DFT results

The (001) surface plane of MgFeF4 [#15] (5.3 Å thin film) was studied in PBEsol+DMFT, where its largest long-lived d-shell local moment in the paramagnetic state equals 3.931 μ_B and its highest instantaneous on-site magnetic moment of the d electrons equals 3.939 μ_B. Within PBEsol+DMFT, the neutral point defect Fe_Sc in Sc2Fe3Ir [#166] (cell size N_atoms = 24) is found to have a largest long-lived d-shell local moment in the paramagnetic state of 2.673 μ_B and a highest instantaneous on-site magnetic moment of the d electrons of 2.844 μ_B. The (10-11) surface plane of CoNi2Al2 [#166] (9.1 Å thin film) was studied in PBEsol+DMFT, where its largest long-lived d-shell local moment in the paramagnetic state equals 0.393 μ_B, its highest instantaneous on-site magnetic moment of the d electrons equals 1.418 μ_B and its m*/m_band equals 1.739. Ru4Rh3Co [#6] was studied in PBEsol+DMFT, where its largest long-lived d-shell local moment in the paramagnetic state equals 0.684 μ_B, its highest instantaneous on-site magnetic moment of the d electrons equals 1.644 μ_B and its m*/m_band equals 1.429. CrFeB8 [Pmn21] (at 8 GPa) was studied in PBEsol+DMFT, where its largest long-lived d-shell local moment in the paramagnetic state equals 0.107 μ_B, its highest instantaneous on-site magnetic moment of the d electrons equals 1.762 μ_B and its m*/m_band equals 1.143. Mn substituting for Fe (site 1 of 2) in Sr2LaFe3O9 [P-3m1] (1 in 9) was studied in PBEsol+DMFT, where its largest long-lived d-shell local moment in the paramagnetic state equals 4.016 μ_B and its highest instantaneous on-site magnetic moment of the d electrons equals 4.139 μ_B. The point defect Ta_Nb (site 2 of 5) in Nb5CrCN5 [#6] (1 out of 10) was studied in PBEsol+DMFT (remark: not the ground state), where its largest long-lived d-shell local moment in the paramagnetic state equals 2.937 μ_B and its highest instantaneous on-site magnetic moment of the d electrons equals 3.197 μ_B. ScCuRhSi2 [#119] was studied in PBEsol+DMFT, where its largest long-lived d-shell local moment in the paramagnetic state equals 0.064 μ_B, its highest instantaneous on-site magnetic moment of the d electrons equals 1.123 μ_B and its m*/m_band equals 1.037. Within PBEsol+DMFT, Fe3Sn [P63/mmc] is found to have a largest long-lived d-shell local moment in the paramagnetic state of 1.649 μ_B, a highest instantaneous on-site magnetic moment of the d electrons of 2.248 μ_B and a m*/m_band of 4.316. Within PBEsol+DMFT, PdV2S6 [#12] is found to have a largest long-lived d-shell local moment in the paramagnetic state of 0.506 μ_B, a highest instantaneous on-site magnetic moment of the d electrons of 1.839 μ_B and a m*/m_band of 1.459. Within PBEsol+DMFT, NbNi2 [#71] is found to have a largest long-lived d-shell local moment in the paramagnetic state of 0.074 μ_B, a highest instantaneous on-site magnetic moment of the d electrons of 1.750 μ_B and a m*/m_band of 1.311. TaCoNi2Al4 [#123] was studied in PBEsol+DMFT, where its largest long-lived d-shell local moment in the paramagnetic state equals 0.498 μ_B, its highest instantaneous on-site magnetic moment of the d electrons equals 1.513 μ_B and its m*/m_band equals 1.459. Within PBEsol+DMFT, CoAg2Cu [#123] is found to have a largest long-lived d-shell local moment in the paramagnetic state of 1.793 μ_B and a highest instantaneous on-site magnetic moment of the d electrons of 1.921 μ_B. Ti6GaN [#148] was studied in PBEsol+DMFT, where its largest long-lived d-shell local moment in the paramagnetic state equals 0.190 μ_B, its highest instantaneous on-site magnetic moment of the d electrons equals 1.633 μ_B and its m*/m_band equals 1.272. Within PBEsol+DMFT, ScNb3C2P2 [#156] (uniaxially strained by +1% along [1-100]) is found to have a largest long-lived d-shell local moment in the paramagnetic state of 0.083 μ_B, a highest instantaneous on-site magnetic moment of the d electrons of 1.685 μ_B and a m*/m_band of 1.064. Within PBEsol+DMFT, MgZrFe4 [#216] is found to have a largest long-lived d-shell local moment in the paramagnetic state of 1.289 μ_B, a highest instantaneous on-site magnetic moment of the d electrons of 2.141 μ_B and a m*/m_band of 2.994.